Calculated properties

Calculations on monoclinic MgGa2GeO6 (C2/c, No. 15) with r²SCAN yield a static εr of 11.8. Calculations on monoclinic Y2CuP2O (C2/m, No. 12) (600 K) with r²SCAN yield a median mean free path of heat carriers of 15 nm, a median group velocity of heat-carrying phonons of 2.8 km/s and a median τph (heat carriers) of 4.1 ps. With r²SCAN, we obtain for the monoclinic Ir4GeSb3(0 1 6) surface (P21/m, No. 11) a surface energy per unit area of 1.23 J m⁻². Calculations on S vacancy in Cu2HgSiTeS3 (Cm) (site 2a at 0.89 0 0.73, in the growth that favours it most) with r²SCAN with HSE06 band edges yield a formation energy with the Fermi level at midgap of 0.60 eV. With r²SCAN, we obtain for Ga3AlPAs3 (Pmm2) a lowest optical-branch frequency at the BZ center (negative for an imaginary mode) of 77.28 cm^-1, a lattice thermal conductivity (κxx + κyy + κzz)/3 at 300 K of 31.42 W/m·K and a mean κ_lat of the monoisotopic crystal at T = 300 K of 32.03 W/m·K. Calculations on monoclinic PdPt2Bi4 (C2/m, No. 12) with r²SCAN+rVV10 yield a second-order elastic constant C11 of 125 GPa, a second-order elastic constant C12 of 63.8 GPa, a second-order elastic constant C13 of 53.3 GPa, a second-order elastic constant C22 of 126 GPa, a second-order elastic constant C23 of 69.3 GPa and a second-order elastic constant C33 of 106 GPa. Calculations on La2SiO4(CO3) (P-1) (at 600 K) with r²SCAN yield a cubic anharmonic force as a percentage of the harmonic force at classical thermal displacements of 18, a four-phonon percentage of the total scattering rate of heat-carrying phonons of 23 and a wave-like tunneling share of κL in percent of 36. With r²SCAN, we obtain for orthorhombic CaTi2SnO6 (Amm2, No. 38) an average vibrational frequency of the calcium atoms of 197 cm^-1, an average vibrational frequency of the titanium atoms of 342 cm^-1, an average vibrational frequency of the tin atoms of 131 cm^-1 and an average vibrational frequency of the oxygen atoms of 410 cm^-1. With r²SCAN+rVV10, we obtain for Pd (111) bonded to WO3 (−101) (remark: this method failed a lab check: a work of adhesion's change between two substrates) a work of separation (WoS) of 0.55 J m⁻², a work of adhesion (capped at twice the metal surface energy) of 0.55 J m⁻² and a θc of 135 °. With r²SCAN, we obtain for CdZn3O4 (Pmn21) a refractive index na (E ∥ a) of 2.234, a refractive index nb (E ∥ b) of 2.231 and a nc of 2.234. With r²SCAN+rVV10, we obtain for LaH2 (110) [Fm-3m] grown on BiTi8O7 (010) [Cmmm] a work of interfacial separation of 1.20 J m⁻², a shortest film–substrate distance of 1.94 angstrom and a V_CPD of -1.37 eV. With r²SCAN, we obtain for cubic NbFe4Ru (F-43m, No. 216) a zz component of the Nb electric-field-gradient tensor in its principal axis system of 0.00 ×10²¹ V/m², a zz component of the Fe electric-field-gradient tensor in its principal axis system of -5.35 ×10²¹ V/m², an electric field gradient asymmetry η at the iron nucleus of 0.00 and a zz component of the Ru electric-field-gradient tensor in its principal axis system of 0.00 ×10²¹ V/m². With HSE, we obtain for a neutral strontium-site vacancy (V_{Sr}) (site 1 of 3) in orthorhombic Sr3CaFe4O12 (Amm2, No. 38) (cell size N_atoms = 40) a near-Fermi-level density of states (DOS, window half-width ≈ 0.4 eV) of 0.102 states/eV per atom, a spin polarisation near the Fermi level of 51.37 % and a largest local magnetic moment (spin contribution) of 3.500 μ_B. With r²SCAN, we obtain for the (10-110) surface of BaC2O2N2 (R-3c) (ending in O over N) a shift of the outer O atoms toward the vacuum, relative to the slab midplane of -0.94 angstrom. Calculations on triclinic Ca2LaRuO6 (P-1, No. 2) (300 K) with r²SCAN yield a median mean free path of heat carriers of 33 nm, a median group velocity of heat-carrying phonons of 3.2 km/s and a median τph (heat carriers) of 8.3 ps. Calculations on monoclinic Tl3InS2 (C2/m, No. 12) with HSE yield a calculated band gap including spin-orbit coupling of 0.00 eV. With r²SCAN, we obtain for orthorhombic Ca2Pd3P3 (Immm, No. 71) (remark: metallic, and in good metals electrons carry most of the heat) a K/G of 2.25, a compressional wave velocity of 5.49 km/s, a transverse wave speed cT of 2.90 km/s, an average acoustic velocity of 3.24 km/s, a Debye temperature of 370 K and a κph,min of 0.92 W/m·K. With r²SCAN, we obtain for tetragonal YScPdAg (P4mm, No. 99) an interband contribution to ε2 at 3 eV of 5.0 and an interband contribution to ε2 at 5 eV of 7.7. With r²SCAN+rVV10, we obtain for the monoclinic C6H16Ag2Cl4N2(1 0 0) surface (P21/c, No. 14) (terminated by Ag over Cl) a directionally averaged tensile surface stress of 0.0 N/m. With r²SCAN+rVV10, we obtain for Bi3Se4 (0001) [R-3m] grown on Bi (0001) [R-3m] a work of interfacial separation of 0.54 J m⁻², a shortest film–substrate distance of 3.46 angstrom and a V_CPD of 0.99 eV. With r²SCAN+rVV10, we obtain for rhombohedral Ca3SnI8 (R-3m, No. 166) a formation energy per atom of -1.52 eV atom⁻¹. With r²SCAN, we obtain for orthorhombic WPt (Pmma, No. 51) a second-order elastic constant C44 of 132 GPa, a second-order elastic constant C55 of 162 GPa and a second-order elastic constant C66 of 123 GPa. With r²SCAN+rVV10, we obtain for tetragonal K2AgSnBr6 (I4/m, No. 87) a VLT (10 nm film) of 87 %, a width of the photon-energy range with hyperbolic dispersion of 0.02 eV and an average imaginary part of the interband relative permittivity (800–2500 nm) of 0.13. With HSE06+D3(BJ), we obtain for monoclinic C12H16CdN2O8 (C2/m, No. 12) an electron effective mass of 2.27 mₑ. With r²SCAN, we obtain for hexagonal lithium borocarbide (P63/mmc, No. 194) (300 K) a cubic anharmonic force as a percentage of the harmonic force at classical thermal displacements of 10, a four-phonon percentage of the total scattering rate of heat-carrying phonons of 11 and a wave-like tunneling share of κL in percent of 0.00. With r²SCAN+rVV10, we obtain for orthorhombic RbPSeS2 (Immm, No. 71) a formation energy per atom of -0.76 eV atom⁻¹. With r²SCAN, we obtain for Co21NiPt2 (Immm) (at 6 GPa) a calculated bandgap of 0.00 eV. With r²SCAN+U, we obtain for orthorhombic MgCoSnO4 (Imma, No. 74) a highest lattice vibrational frequency of 673 cm^-1, a frequency of the highest longitudinal optical (LO) mode at the Γ point of 673 cm^-1, a mean phonon frequency of 364 cm^-1, a first-moment Debye temperature of 698 K, a maximum phonon gap width Δω_max of 0 cm^-1 and an E_ZPE of 67.7 meV atom⁻¹. With GLLB-SC, we obtain for Sr2PCl (R-3m) a directional harmonic mean hole mass ⟨1/mh*⟩⁻¹ of 0.996 mₑ. With r²SCAN, we obtain for antiperovskite Ti3InC (Pm-3m, No. 221) an unscreened Drude plasma frequency ħω_p of 2.85 eV, a ħω of the lowest plasmon of 15.04 eV, a solar absorptivity of the opaque material of 50 %, a VLT (10 nm film) of 20 % and an average imaginary part of the interband relative permittivity (800–2500 nm) of 21. With r²SCAN+rVV10, we obtain for a neutral Mo vacancy in Mo3S7Cl4 (P21/c) a change in total supercell magnetisation on introducing a vacancy of 0.00 μ_B. With HSE, we obtain for In7Te10 (R32) an intrinsic S at 900 K of -499 μV/K.